Computed values

At the MACE-MPA-0 (machine-learned potential) level, BaCaLuAsO6 (space group P4/nmm) shows a conventional cell volume (20 atoms) of 262.2 Å³. According to r2SCAN, AlMoO3 (space group R-3) has a conventional cell volume (hexagonal axes, Z = 6) of 291.9 Å³. According to GFN1-xTB (tight binding), hexagonal LiHgC<sub>12</sub> (space group P6/mmm) (remark: doubtful: it relaxed to a cell whose proportions differ from the given one's by over 8%) has a conventional cell volume (14 atoms) of 174.1 Å³. At the MACE-MPA-0 (machine-learned potential) level, SnSi2Ge3 (space group I-4m2) shows a conventional cell volume of 286.5 Å³, a number of atoms in the cell of 12 and a volume per atom of 23.87 Å³. At the PBE level, BaNiO3-type barium zirconium selenide shows a conventional cell volume (10 atoms) of 292.4 Å³. According to LDA, rhombohedral Ti<sub>3</sub>Mo<sub>3</sub>PtAl (space group R3) has a conventional cell volume (hexagonal axes) of 358.6 Å³ and a number of formula units Z of 3. According to r²SCAN+rVV10, tetragonal strontium dichloride (SrCl<sub>2</sub>) (space group P-42<sub>1</sub>m) has a conventional cell volume (Z = 4) of 333.6 Å³ and a volume per atom of 27.80 Å³. According to PBE, tetragonal KIn<sub>2</sub>CSb (space group P4mm) has a conventional cell volume of 146.3 Å³, a number of formula units Z of 1 and a volume per atom of 29.26 Å³.